Calculated properties

crystal & symmetry & case & theory & remark & result \\
\hline
C₁₈H₆F₆N₂O₄ & P2₁/c & F vacancy, site 4e at 0.33 0.02 0.72, in equilibrium with the phases into which the crystal would decompose & r²SCAN+rVV10 with HSE06 band edges & further charges may be stable & formation energy (charge 0, Fermi level at VBM) 1.44 eV \\
Mg3WN4 & Pmn21 & N vacancy, site 2a at 0 0.14 0.6 & DD-RSH-CAM & further charges may be stable & charge-state transition level (2-/-) referenced to the VBM 5.24 eV; charge-state transition level (2-/-) under the CBM 0.33 eV \\